DFT results

## cubic perovskite CaNiH3
r2SCAN results
Re(ε) at 633 nm: -0.25
optical dielectric constant (imaginary part, 633 nm): 0.63